Computed values

r²SCAN run on La₃TlZn₂ in #164 (remark: doubtful: the cell and its end members may not have kept one structure) finished: mixing energy relative to LaTl and LaZn in the Pm3̄m structure = 18.88 meV per atom